- Sn8Zn8Cu15NaS32 (P-4): r2SCANh computed band-gap energy 1.1 eV
- ThOHBr (R-3m): r2SCAN+D4 direction-averaged hole mass m_h (harmonic mean) 0.855 m0
- Al2ScRhS6 (R-3): hybrid DFT (HSE06) cell volume per atom 18 Å³ per atom
- ordered BeGeP0.5As1.5 (C2), In-for-Ge substitution, x_In = 8.33%: DFT (r2SCAN) a 12.01 angstrom, b 5.362 angstrom, unit cell dimension c 5.365 angstrom, ⟨d⟩ from the doped site to its 4 NNs 2.557 angstrom, per-atom volume change ΔV/V_0 0.918 %
- Mg6GeO8 (Fm-3m): hybrid DFT (HSE06) high-frequency dielectric constant 2.95, RI 1.72, refractive index anisotropy (Δn) 0.000, reflectance R (hν < E_g) 0.070, high-frequency polarizability α_∞ 13.9 Å³ per formula unit
- WSrBa2O6 (Fm-3m): DD-r2SCANH computed smallest direct gap 5.260 eV
- La2In2Ge (Cmcm): DFT (r2SCAN) average QTAIM charge of La 1.35 e, average QTAIM charge of In -0.65 e, average QTAIM charge of Ge -1.40 e
- trigonal MgCl2(0001) on a monoclinic HfSe3(001) substrate: r2SCAN+rVV10 work of separation per unit area 0.211 J/m2, shortest interatomic distance across the interface 3.56 angstrom, interface dipole barrier -0.00364 eV
- BaCa3Te4 (P63/mmc): r2SCAN+rVV10 shifted to the HSE06 gap computed onset energy in excess of the band gap E_g 0.97 eV, threshold energy for direct absorption of 10 per micrometer 3.14 eV, direct absorption coefficient at 589 nm 0.00 per μm, theoretical maximum power conversion efficiency of a 0.5 μm thick solar cell from direct absorption 2.4 %
- Mn4FeO8 (C2/m): DFT (r2SCAN) average on-site plus induced spin moment μ_s per Fe 4.82 μ_B
- melt-quenched amorphous Ge0.29Si0.18Se0.53: r2SCAN+rVV10 (remark: a learned potential made the glass) harmonic specific heat at 500 K 0.355 J g⁻¹ K⁻¹, harmonic specific heat at 600 K 0.359 J g⁻¹ K⁻¹
- Ca2Ag3AsO6 (C2/m), electrons: r2SCAN+SOC thermoelectric power at 300 K and a carrier density of 1e+18 cm⁻³ -412 μV/K, thermoelectric power at 300 K and a carrier density of 1e+19 cm⁻³ -221 μV/K, thermoelectric power at 300 K and a carrier density of 1e+20 cm⁻³ -74 μV/K
- melt-quenched amorphous Sn–O (33.3 at.% Sn and 66.7 at.% O), Ge-for-Sn substitution: hybrid DFT (HSE06) (remark: this method failed its lab check; a learned potential made the glass; the carrier often lies away from the defect) site-to-site standard deviation of the ε(+1/0) transition level relative to the valence band maximum 0.15 eV
- Mg7S2Se3Te2 (R3m): DFT (r2SCAN) (remark: without LO-TO splitting) ω_max(Γ) 390 cm⁻¹
- CuCsTe3 (C2/c): r2SCAN+rVV10 formation enthalpy -0.5 eV/atom
- MnRbP (P4/nmm), T/K = 300: r2SCAN+rVV10 lattice thermal conductivity 5.9 W/m-K, lattice thermal conductivity κ_l in the absence of isotopic disorder 5.9 W/m-K, phonon thermal conductivity for a grain size of 100 nm 3.7 W/m-K, lattice thermal diffusivity (D_lat) 3.6 mm²/s, isochoric heat capacity per unit volume 1.62 MJ/(m³ K), specific-heat-weighted anharmonic phonon linewidth in percent of frequency 0.97
- VInNa2F6 (P1): r2SCAN+U E_hull 72 meV/atom, mass per unit volume 3.57 g/cc
- Au3Co2Ti3 (P-62m): DFT (r2SCAN) cell volume per atom 15 Å³ per atom
- Ge2Bi2Se5 (P-3m1), sheet, 2 layers: hybrid DFT (HSE06) surface ionization energy 5.6 eV
- MgSn(SO4)2 (C2/m): DFT (r2SCAN) (remark: has imaginary modes; without LO-TO splitting) ω_max(Γ) 1258 cm⁻¹
- Ni3MgC(110) (Pm-3m), 2 Ni termination above MgNiC: DFT (r2SCAN) workfunction 4.5 eV
- InSb2Te4 (Cmcm): r2SCAN+rVV10 absorptive part ε_2 of the interband dielectric function averaged from 800 to 2500 nm 42
- AuIr3Y4 (P4/mmm): DFT (r2SCAN) maximum ρλ over the transport axes 14.6 ×10⁻¹⁶ Ω m², degree of transport spin polarisation 34 %
- Ba4AsS2Br (P2/m): r2SCAN+rVV10 E_hull 34 meV/atom, cohesive energy 4.59 eV/atom, mass per unit volume 4.57 g/cc